compound & space group & method & result \\
\hline
wurtzite magnesium oxide & - & PBEsol & unit cell volume 47.33 Å³; number of formula units Z 2 \\
tetragonal RhCr & P4/mmm, tetragonal & r2SCAN & volume of the conventional unit cell 25.21 Å³; number of atoms in the cell 2; volume per atom 12.60 Å³ \\
trigonal indium aluminum tungsten oxide InAlWO6 & P-31c, trigonal & MACE-MPA-0+D3(BJ) (machine-learned potential) & volume of the conventional unit cell (Z = 2) 202.2 Å³ \\
rhombohedral BiNbLi$_{2}$O$_{6}$ & R-3, rhombohedral & SevenNet-0 (machine-learned potential) & unit cell volume (hexagonal axes, Z = 3) 352.5 Å³ \\
tetragonal ordered Ba$_{0.5}$Ca$_{0.5}$O & P4/nmm, tetragonal & PBEsol & conventional cell volume (8 atoms) 145.6 Å³ \\
cubic GaCoOsTi & F-43m, cubic & PBEsol & unit cell volume (16 atoms) 208.7 Å³ \\
Bh PtCo & - & optB86b-vdW & cell volume (2 atoms) 26.72 Å³ \\
orthorhombic Zn$_{2}$Fe$_{5}$V$_{3}$ & Pmma, orthorhombic & r2SCAN & conventional cell volume 510.0 Å³; number of formula units Z 4 \\
tetragonal RhNbBaAs$_{2}$ & I-4m2, tetragonal & MACE-MPA-0 (machine-learned potential) & cell volume V (10 atoms) 234.0 Å³ \\
Y5TaWO12 & P-1 & r2SCAN & unit cell volume 506.9 Å³; number of atoms in the cell 38 \\
tetragonal Ni$_{2}$CaGeSi & P4/nmm, tetragonal & HISS & volume of the unit cell (Z = 2) 153.5 Å³; volume per atom 15.35 Å³ \\
monoclinic HfSi$_{2}$O$_{6}$ & C2, monoclinic & r2SCAN & cell volume (Z = 2) 273.8 Å³ \\
monoclinic In$_{2}$Li$_{2}$SiSe$_{6}$ & Cc, monoclinic & LAK & cell volume 1181 Å³; number of formula units Z 4 \\
Po & R-3m & PET-MAD-S 1.6 (machine-learned potential) & unit cell volume (hexagonal axes) 110.3 Å³; number of atoms in the cell 3 \\
trigonal ordered GaSe$_{0.75}$S$_{0.25}$ & P3m1, trigonal & r2SCAN+D3(BJ) & volume of the conventional unit cell (8 atoms) 189.8 Å³ \\
BaAlPbH & P3m1 & r2SCAN+rVV10 & conventional cell volume (Z = 1) 99.16 Å³ \\